Computed values

O vacancy in SrSn(PO4)2 (C2/c) (site 8f at 0.05 0.28 0.1, in the growth that favours it most) was studied in r2SCAN with HSE06 band edges (remark: further charges may be stable), where its defect formation energy at mid-gap equals 1.56 eV.
Bi on the Ag site (Bi_Ag) in AgBiCl2S (#63) (optimal growth conditions for forming the defect) was studied in r2SCAN with HSE06 band edges (remark: further charges may be stable), where its defect formation energy at mid-gap equals 0.22 eV.